DFT results

C10H10Cl2N2OS (P-1) by r2SCAN+rVV10 -> energy above hull 269 meV/atom, cohesive energy 4.74 eV/atom, density 1.63 g/cm³
alpha-zinc pyrophosphate by r2SCAN meta-GGA -> energy above hull 0.0 meV/atom, cohesive energy 4.88 eV/atom, density 4.16 g/cm³ [observed: Zn2P2O7 (α, C2/c): density = 4.1 g/cm³ (directly measured density)]
BiScTe3 (R3m), Te_{i} by r2SCAN+rVV10 with HSE06 band edges (remark: further charges may be stable) -> unpaired electrons (charge +2) 0.00, unpaired electrons (charge +1) 1, unpaired electrons (charge 0) 0.00, unpaired electrons (charge -2) 0.00
Sr2Ca(PO4)2 (R-3m) by r2SCAN meta-GGA -> elastic constant (C11) 167 GPa, elastic constant (C12) 68.4 GPa, elastic constant (C13) 56.7 GPa, elastic constant (C33) 217 GPa, elastic constant (C44) 44.3 GPa, elastic constant (C14) -5.5 GPa
PdVSe5 (Cmcm) by r2SCAN+rVV10 -> resistivity times mean free path along worst axis 583 ×10⁻¹⁶ Ω m²
Cs2Au3H6 (C2/m) by r2SCAN meta-GGA -> wavelength (dip in reflectance) 550 nm, reflectance (dip in reflectance) 13 %
RbSeF6 (R-3m) by r2SCAN meta-GGA -> field gradient Vzz (F) 20.5 ×10²¹ V/m², field gradient's asymmetry (F) 0.07
barbosalite (Fe3(PO4)2(OH)2) by r2SCAN+U -> formation energy -2.0 eV per atom
titanium pyroarsenate (C2/c), Vac_{Ti}, Δμ at the growth limit of lowest defect ΔHf by r2SCAN with HSE06 band edges (remark: further charges may be stable) -> formation energy with Fermi level at valence band top (charge -4) 17.63 eV
C5H4INO (Pna21) by r2SCAN+rVV10 shifted to the HSE06 gap -> refractive index at long wavelengths 1.87, electronic permittivity 3.49, refractive index at 589 nm 1.93, birefringence at long wavelengths 0.238, birefringence at 589 nm 0.277, Abbe number 18
HfSn2GeO8 (Imm2) by PET-OMat-S+D3(BJ) (machine-learned potential) -> shear modulus (Hill average) 90.02 GPa, Young's modulus (Hill average) 234.0 GPa, Poisson's ratio (Hill average) 0.299, longitudinal speed of sound in a polycrystal 6.581 km/s, transverse speed of sound in a polycrystal 3.521 km/s, elastic Debye temperature 515.0 K
SrYSe2 (R-3m) by r2SCAN+rVV10 -> reflectance (450 nm) 9 %, reflectance (550 nm) 5 %, reflectance (633 nm) 20 %, reflectance (650 nm) 28 %
ScSi(010)/Si(001) interface with B substituted for Si, sheet concentration of 0.42×10¹⁴ atoms/cm² by r2SCAN meta-GGA (remark: another sort of site lies lower; a nearly equal site gives another shift; the reference site may not be converged; an idealized interface; this method failed its lab check) -> segregation energy (from the interior of Si) -0.44 eV, segregation energy (from the interior of ScSi) -1.29 eV
LaPdAgSi2 (I-4m2) by r2SCAN meta-GGA -> mean interband ε2 from 800 to 2500 nm 19
CdZnTe2 (P3m1), F_{Te}, position 1a, x/a = 0, y/b = 0, z/c = 0.38 by r2SCAN+rVV10 with HSE06 band edges -> zero phonon line (electron capture at charge 0) 1.07 eV, mean phonon energy (electron capture at charge 0) 9 meV, classical barrier to nonradiative capture (electron capture at charge 0) 0.00 eV
CsTmS2 (R-3m), T = 300 K by r2SCAN+rVV10 -> median free path (heat carriers) 29 nm, median speed (heat carriers) 1.9 km/s, median lifetime (heat carriers) 14 ps
Cs6CdS4 (P63mc) by HSE06 hybrid DFT -> calculated least direct gap 2.80 eV, calculated band gap with spin-orbit coupling 2.80 eV
SrLa2Sc2O7 (I4/mmm) by r2SCAN meta-GGA -> energy above hull 42 meV/atom, cohesive energy 6.78 eV/atom, density 5.52 g/cm³
V4InSiC2 (P-6m2) by MACE-MPA-0 (machine-learned potential) -> lowest optical phonon at the zone centre (negative if imaginary) 66.63 cm⁻¹
SrPd12B6 (R-3m) by r2SCAN meta-GGA -> states at the Fermi level per eV per atom of its element (Sr 4d) 0.16, states at the Fermi level per eV per atom of its element (Pd 4d) 0.25, states at the Fermi level per eV per atom of its element (B 2p) 0.37
HgGeF6(01-12) surface (R-3) by HSE06, as a correction to r2SCAN+rVV10 -> surface ionisation energy by HSE06 10.95 eV, surface electron affinity by HSE06 6.04 eV
HfAg2In (Fm-3m) by r2SCAN meta-GGA -> electrons' mean free path at 300 K 7.551 nm
fcc molybdenum by HSE03 -> calculated band gap 0.0 eV [observed: Mo (phase not stated): band gap = 0 eV (a metal, no gap)]
Li3Au3HF5 (Cm) by DFT (PBEsol) -> volume 12 Å³ per atom
SrPt4Ag(100) surface (F-43m), top layer a half-occupied layer of Ag, then 2 Pt by r2SCAN meta-GGA -> surface energy 1.4 J/m²
α-gallium nitride, Li_{Ga}–Vac_{N} pair by r2SCAN meta-GGA -> binding energy (positive if they attract) (Li_Ga(0) + v_N(+1) → Li_Ga–v_N(+1)) 2.35 eV, binding energy (positive if they attract) (Li_Ga(-2) + v_N(+1) → Li_Ga–v_N(-1)) 1.94 eV
Hf3SiO8 (Immm) by r2SCAN meta-GGA -> volume 11 Å³ per atom
OsGa3 (P42/mnm), B_{Ga}, Wyckoff position 4c at (0, 0.5, 0), growth conditions giving the defect its lowest formation energy by r2SCAN with HSE06 band edges -> formation energy with Fermi level at valence band top (charge 0) 1.27 eV
NiSb2F12 (P-1) by HSE06 hybrid DFT -> calculated layer band gap 6.08 eV
LiSrSi2 (Pnma) by r2SCAN meta-GGA -> nearest neighbours (Si–Si) 2.34 Å, nearest neighbours (Li–Si) 2.66 Å, nearest neighbours (Sr–Si) 3.23 Å
WSb2O8 (Cmcm) by r2SCAN+rVV10 -> volume 14 Å³ per atom
Sr2AuSi (Amm2) by r2SCAN meta-GGA -> formation energy -0.6 eV per atom